First-principles data

r²SCAN predicts that the tetragonal BiCuOTe(100) surface in P4/nmm, No. 129 has an E<sub>surf</sub> of 0.36 J m⁻². r²SCAN+U gives FeVO<sub>4</sub>-IV (remark: elastically unstable) a stiffness matrix element C<sub>46</sub> of -37.6 GPa. r²SCAN gives orthorhombic Y<sub>2</sub>IrB<sub>10</sub> in Pbam, No. 55 a nearest-neighbour B–B distance of 1.65 Å, a NN Ir–B separation of 2.21 Å and a NN Y–B separation of 2.89 Å. r²SCAN+rVV10 gives NaCl-type GdSb (100)/orthorhombic GeS (100) a smallest cross-interface atomic separation of 2.82 Å and a dipole potential step across the interface of -0.24 eV. HSE predicts that rhombohedral CaPbTe<sub>2</sub> in R-3m, No. 166 has a computed smallest direct band-gap energy E<sub>g</sub>,dir of 2.04 eV and a computed band-gap energy (incl. SOC) of 1.16 eV. HSE gives the orthorhombic InAsSe<sub>3</sub>(150) surface in Cmc2<sub>1</sub>, No. 36 (Se-terminated, with AsSe beneath, from the bulk band edges) a CBM depth below vacuum of 4.43 eV. r²SCAN with hybrid band edges predicts that amorphous Ta0.7La0.3O2.2 on monolayer WSe2 (remark: a learned potential made the glass; this method failed its lab check) has a conduction band offset ΔE<sub>c</sub> (positive if lower in WSe<sub>2</sub>) of 1.087 eV and a valence band offset ΔE<sub>v</sub> (positive if lower in Ta<sub>0.7</sub>La<sub>0.3</sub>O<sub>2.2</sub>) of 2.877 eV. r²SCAN+rVV10 gives monoclinic C<sub>10</sub>H<sub>18</sub>N<sub>2</sub>O<sub>6</sub>Zn<sub>2</sub> in P2<sub>1</sub>/c, No. 14 a root-mean-square displacement of N along one axis at 0 K of 0.055 Å, a root-mean-square displacement of H along one axis at 0 K of 0.130 Å, a root-mean-square displacement of Zn along one axis at 0 K of 0.047 Å, a root-mean-square displacement of C along one axis at 0 K of 0.062 Å and a root-mean-square displacement of O along one axis at 0 K of 0.070 Å. r²SCAN+rVV10 gives hexagonal Ru (0001)/rhombohedral RbLuS<sub>2</sub> (0001) a smallest cross-interface atomic separation of 3.38 Å and a dipole potential step across the interface of 3.60 eV. GGA-PBEsol predicts that rhombohedral CaLuTeSe in R3m, No. 160 (remark: without LO-TO splitting) has an ω<sub>max</sub>(Γ) of 203 1/cm. r²SCAN+rVV10 gives Mg2In5Bi5 in C2/m an ε<sub>2</sub> at 0.5 eV excluding the intraband (Drude) term of 74, an ε<sub>2</sub> at 0.75 eV excluding the intraband (Drude) term of 59, an ε<sub>2</sub> at 1 eV excluding the intraband (Drude) term of 54, an ε<sub>2</sub> at 1.25 eV excluding the intraband (Drude) term of 51, an ε<sub>2</sub> at 1.5 eV excluding the intraband (Drude) term of 46 and an ε<sub>2</sub> at 2 eV excluding the intraband (Drude) term of 34. r²SCAN+U and HSE06 gives triclinic Na<sub>2</sub>MnP<sub>2</sub>O<sub>7</sub> in P-1, No. 2 a total (electronic + ionic) dielectric constant of 8.9.